Calculations on CdCl₆IrRb (#149) with r2SCAN+rVV10 shifted to the HSE06 gap yield a refractive index at 589 nm (E ⊥ c) of 1.84 and a refractive index nc at 589 nm of 1.80. Calculations on F₈MgSc₂ (#12) with r2SCAN yield an electron density-of-states effective mass of 6.5 m_e, an effective DOS Nc (T = 300 K) of 4.1e+20 cm⁻³, an energy offset of the second conduction band from the first of 0.18 eV, an effective hole mass of 4.0 m_e, a mdh* of 3.9 m_e and an effective density of states at the valence band edge at room temperature of 2e+20 cm⁻³.